We ran HSE06 on B2S2O9 (space group C2) and found that its computed smallest direct band-gap energy E_g,dir is 9.26 eV. When rock-salt HfN (at 1.5 GPa) is calculated with PBEsol, the bulk resistivity at room temperature is 11 μΩ·cm. In the lab, HfN (cubic, Fm-3m) at ambient pressure shows a resistivity of 33 μΩ cm (298 K).